Calculated properties

Y6Ir2AuTe3 (space group C2/m) by r2SCAN+rVV10 -> distance to the convex hull 72 meV per atom, cohesive energy per atom 5.58 eV atom⁻¹, DOS at the Fermi level 0.45 per eV per atom, Sommerfeld constant without mass enhancement 12.7 mJ/(mol K²), calculated density 7.72 g/cm^3, E_form (SOC) -1.190 eV atom⁻¹